First-principles data

Within r2SCAN+U+rVV10, WMoBr6 [P-31m, No. 162] is found to have a magnetic moment of 0.00 μB per formula unit.
Within r2SCAN meta-GGA, Fe3CoPdNi [Amm2, No. 38] (remark: another spin order may be lower) is found to have a magnetic moment of 11.27 μB per formula unit.
Within DFT-LDA, NiAs-type chromium monoantimonide (remark: other calculations of this phase find no net moment) is found to have a magnetic moment of 2.78 μB per formula unit.
Within r2SCAN+U, Ga2Ti2O7 [C2/m, No. 12] is found to have a magnetic moment of 0.00 μB per formula unit.